Computed values

With DFT-r2SCAN, we obtain for PdRh3Fe8 (P4/mmm) a shear modulus of 77 GPa and a Young's modulus of 204 GPa. Calculations on CeNiGa (Pnma) with DFT-r2SCAN yield an electrons per atom (filled shells, Ga 4s) of 1.2, a band centre from the Fermi level (filled shells, Ga 4s) of -6.52 eV, an electrons per atom (filled shells, Ga 4p) of 2.1 and a band centre from the Fermi level (filled shells, Ga 4p) of -2.28 eV. With r2SCAN + SOC, we obtain for valence-band holes in BaSi4O9 (P321) a highest power factor over relaxation time (300 K) of 11 ×10¹⁰ W/(m K² s), a highest power factor over relaxation time (600 K) of 17 ×10¹⁰ W/(m K² s) and a highest power factor over relaxation time (900 K) of 19 ×10¹⁰ W/(m K² s). With DFT-r2SCAN, we obtain for Nb3MgSr4O12 (Im-3m) a field gradient Vzz (Sr) of -2.08 ×10²¹ V/m², a field gradient's asymmetry (Sr) of 0.00, a quadrupole coupling size (Sr) of 15.4 MHz, a highest NQR line (Sr) of 2.56 MHz, a field gradient Vzz (Mg) of 0.00 ×10²¹ V/m² and a field gradient Vzz (Nb) of -11.5 ×10²¹ V/m². With DFT-HSE06, we obtain for KNp(SO4)2 (P-1) a theoretical band gap of 4.09 eV. With DFT-r2SCAN, we obtain for Ga2In2Ag4Mg3 (P-3m1) a resistivity times mean free path along worst axis of 11.9 ×10⁻¹⁶ Ω m². Calculations on CdMgGe2As4 (I-4) with r2SCAN+rVV10 yield a shear modulus of 29.8 GPa, a Young's modulus of 77.2 GPa, a Poisson ratio of 0.29, a density of 4.90 g/cm³, a hydrostatic bulk modulus of 62.4 GPa and a universal anisotropy index of 0.77. With r2SCAN with hybrid band edges, we obtain for an a-Zr0.6La0.4O1.8/Ga2AsSb stack (remark: a learned potential made the glass; this method failed its lab check) an electron barrier of 2.282 eV and a hole barrier of 2.845 eV. Calculations on YSc5Se6 (C2/m) with DFT-r2SCAN yield a formation energy of -1.83 eV per atom. With DFT-r2SCAN, we obtain for CaZrO3 (Cmcm) (at 300 K) a median free path (heat carriers) of 13 nm, a median speed (heat carriers) of 3.9 km/s and a median lifetime (heat carriers) of 3.0 ps. Calculations on Ga3Al2P4As (R3m) with DFT-r2SCAN yield a lowest optical phonon at the zone centre (negative if imaginary) of 59.17 cm⁻¹, a mean lattice thermal conductivity at 300 K of 47.84 W/(m K), a lattice thermal conductivity across the c axis at 300 K of 55.24 W/(m K), a lattice thermal conductivity along the c axis at 300 K of 33.04 W/(m K) and a mean lattice thermal conductivity at 300 K with a single isotope of each element of 49.22 W/(m K). Calculations on Ru2BaO5 (P3m1) with DFT-r2SCAN yield a formation energy of -1.69 eV per atom. With DFT-PBEsol, we obtain for HfGe5N8 (F-43m) a volume of 10.6 Å³ per atom. Calculations on an Ir2La2Si(110) slab (C2/c) with DFT-r2SCAN yield a surface energy of 1.08 J/m². Calculations on ScLu3B8 (P6/mmm) (-1% biaxial strain in the (11-20) plane) with DFT-r2SCAN yield a density of states within about 0.4 eV of the Fermi level of 0.259 states/eV per atom, an energy relative to the unstrained cell of 3.334 meV/atom and a mean in-plane stress, positive in tension of -4.993 GPa. With DFT-r2SCAN, we obtain for Al3GaN3As (Pm) a lattice constant a of 5.365 Å, a lattice constant b of 3.323 Å, a lattice constant c of 5.896 Å, a density of 4.229 g/cm³, a mean distance to the nearest neighbour of 1.963 Å and a mean distance from As to its 4 nearest neighbours of 2.308 Å. Calculations on a substitutionally disordered alloy of GaSeS (S content 50%) (P6_3/mmc) with DFT-HSE06 yield a gaps to the conduction edge at other points (K) of 2.33 eV. With DFT-r2SCAN, we obtain for LaZnAl2Si (I4mm) a superconducting gap of 0.29 meV, a gap spread of 28 %, a London penetration depth of 50 nm, a coherence length of 290 nm, a Sommerfeld coefficient with phonon enhancement of 8.6 mJ/(K² mol of formula units) and a states of both spins at Fermi level of 0.48 per eV per atom. With r2SCAN+rVV10, we obtain for Ca2PuBr6 (R-3) a theoretical least direct gap of 0.48 eV and a theoretical band gap with spin-orbit coupling of 0.09 eV. With DFT-HSE06, we obtain for SnPb4Se2Te3 (C2/m) a mean electron effective mass of 0.18 electron masses. With DFT-r2SCAN, we obtain for LiBO2 (I-42d) (at 600 K) a lattice thermal conductivity of 15 W/(m K), an isotopically pure lattice thermal conductivity of 16 W/(m K), a lattice thermal conductivity in 100 nm grains of 11 W/(m K), a lattice thermal diffusivity of 3.2 mm²/s, an isochoric heat capacity of 4.78 MJ/(m³ K) and a heat capacity weighted anharmonic linewidth percent of frequency of 2.0. With r2SCAN+rVV10, we obtain for the (100) surface of In2GaAs3 (I-4m2) (ending in In2GaAs3 over In2GaAs3) a theoretical gap at face of 0.25 eV. Calculations on a fcc silver(110) slab (Ag termination above Ag) with DFT-r2SCAN yield a work function of 4.04 eV. In the lab, it shows a work function of 4.52 eV (single crystal, (110) face, photoelectric). Calculations on RuBa3O7 (P4/mbm) with DFT-HSE06 yield a theoretical least direct gap of 0.50 eV, a theoretical band gap with spin-orbit coupling of 0.36 eV and a theoretical least direct gap with spin-orbit coupling of 0.45 eV.